Formula & Functional & Remark & Hole barrier from the lower sheet into the upper [eV] \\
\hline
1L-PtTeS/1L-HfNBr & r2SCAN+rVV10 with HSE06 band edges & this method failed a lab check: barrier for holes & -0.512 \\
1L-MoTeSe/1L-PtTe$_{2}$ & r2SCAN+rVV10 with HSE06 band edges & this method failed a lab check: barrier for holes & 1.12 \\
WSi2N4 on CdPSe3 & r2SCAN+rVV10 with HSE06 band edges & this method failed a lab check: barrier for holes & -0.517 \\
ZrNBr on Bi2Te3 & r2SCAN+rVV10 with HSE06 band edges & this method failed a lab check: barrier for holes & 1.394 \\
Mo0.75W0.25S2 on MoTe2 & r2SCAN+rVV10 with HSE06 band edges & this method failed a lab check: barrier for holes & 1.007 \\
1L-MgAl$_{2}$S$_{4}$/1L-PtSe$_{2}$ & r2SCAN+rVV10 with HSE06 band edges & this method failed a lab check: barrier for holes & 0.146 \\
1L-Mo$_{x}$W$_{1-x}$S$_{2}$ (x = 0.25)/1L-HfSeS & r2SCAN+rVV10 with HSE06 band edges & this method failed a lab check: barrier for holes & -0.156 \\
MgPSe3 on ZnPS3 & r2SCAN+rVV10 with HSE06 band edges & this method failed a lab check: barrier for holes & -0.186 \\
1L-MoSi$_{2}$N$_{4}$/1L-WTeSe & r2SCAN+rVV10 with HSE06 band edges & this method failed a lab check: barrier for holes & 0.609 \\
1L-PtSeTe/1L-HfS$_{2}$ & r2SCAN+rVV10 with HSE06 band edges & unreliable, as it has next to no gap; this method failed a lab check: barrier for holes & -1.888 \\
BiOBr on PtTe2 & r2SCAN+rVV10 with HSE06 band edges & unreliable, as it has next to no gap; this method failed a lab check: barrier for holes & 3.36 \\
1L-WS$_{2}$/1L-SnSe$_{2}$ & r2SCAN+rVV10 with HSE06 band edges & this method failed a lab check: barrier for holes & -0.640 \\
1L-WSeTe/1L-PtTeSe & r2SCAN+rVV10 with HSE06 band edges & unreliable, as it has next to no gap; this method failed a lab check: barrier for holes & -0.771 \\
1L-In2Se3-tet/1L-GaSe & r2SCAN+rVV10 with HSE06 band edges & this method failed a lab check: barrier for holes & -0.857 \\
1L-PbI$_{2}$/1L-GaSe & r2SCAN+rVV10 with HSE06 band edges & this method failed a lab check: barrier for holes & 0.456 \\
1L-antimonene/1L-HgI$_{2}$ & r2SCAN+rVV10 with HSE06 band edges & this method failed a lab check: barrier for holes & -1.461 \\
1L-Bi$_{2}$Se$_{3}$/1L-MoSe$_{2}$ & r2SCAN+rVV10 with HSE06 band edges & this method failed a lab check: barrier for holes & 0.668 \\
1L-MoS$_{2}$/1L-In2Se3-tet & r2SCAN+rVV10 with HSE06 band edges & this method failed a lab check: barrier for holes & 0.747 \\